K3Mn2Sn2 [P6/mmm] by DFT (r2SCAN) (remark: the magnetic order is undecided) → magnetic moment 0.09 μB/formula unit
Li4Ta3NbO12 [R3] by DFT (r2SCAN) → magnetic moment 0.00 μB/formula unit
Sr4InO5 [I4] by DFT (r2SCAN) → magnetic moment 0.00 μB/formula unit
W2Cl7 [C2] by r2SCAN+U+rVV10 → magnetic moment 5.00 μB/formula unit
MnPd3Ni4 [Immm] by DFT (PBEsol) (remark: another spin order may be lower) → magnetic moment 7.43 μB/formula unit
PtAu2CrO6 [Pc] by r2SCAN+U (remark: the magnetic order is undecided) → magnetic moment 2.08 μB/formula unit
AcBiO2Se [Cm] by DFT (r2SCAN) → magnetic moment 0.00 μB/formula unit
Li4BaSe3 [R-3m] by r2SCAN+rVV10 → magnetic moment 0.00 μB/formula unit